Computed values

formula	space group	method	V/N [A^3/atom]
orthorhombic Mg₂Zr₃PdPt₂Al	Amm2	r2SCAN meta-GGA	18.5
tetragonal Hf₂Pd₂GaSb	I4̄2d	r2SCAN meta-GGA	20.1